DFT results

[r²SCAN] delta-SnAu: ΔH_f = -0.1 eV/atom; vs experiment: formation enthalpy = -30.5 kJ/mol (hexagonal, 298 K)
[r²SCAN] Al2Au4Ca3 (C2/m, #12): ΔH_f = -0.8 eV/atom
[r²SCAN] K4PdP2O8 (C2/m, #12): ΔH_f = -2.2 eV/atom
[LDA] WNb2SiGe (Pmc2_1, #26): ΔH_f = -0.4 eV/atom